Simulation summary

| crystal | space group | system | method | remark | result |
|---|---|---|---|---|---|
| interstitial O at the type-B NiSi2(111)/Si(111) interface | - | 0.49×10¹⁴ per cm² | r2SCAN meta-GGA | an idealized interface; this method failed its lab check | interfacial segregation energy (Si bulk reference) 0.08 eV; E(solute at interface) − E(solute in bulk NiSi2) -1.40 eV; ΔSBH for electrons (doped − undoped) -0.01 eV |
| TiIrO3 | R-3m | - | r2SCAN meta-GGA | doubtful: it relaxed to a cell whose proportions differ from the given one's by over 8% | net magnetization 0.19 μB per atom |
| LiSmEu2O4 | Pnma | - | r2SCAN meta-GGA | - | density of states at the Fermi energy 0.15 per eV per atom |
| Cs2TcF6 | P-3m1 | +1.5% shear strain between [1-100] and [0001] | MACE-MPA-0 (machine-learned potential) | - | strain energy 0.090 meV per atom; shearing stress (τ) 0.093 GPa |
| La6Bi2Sb3Se | C2/m | (1 1 -2) facet, La6Bi2Sb3Se-terminated, with La6Bi2Sb3Se beneath | r²SCAN+rVV10 | - | half the trace of the surface stress tensor (tensile positive) 0.9 N/m |
| La2CoPt | Amm2 | - | r2SCAN meta-GGA | - | mean-field estimate of the ordering temperature 375 K |
| RbMgInBr6 | P312 | - | optPBE-vdW | - | mean atomic volume 35.5 Å³/atom |
| Nd4O4Se3 | Amm2 | at 300 K | r2SCAN meta-GGA | - | v_median of heat carriers along the axis of smallest κ 1.8 km s⁻¹; median τ_ph (heat carriers, lowest-κ direction) 25 ps |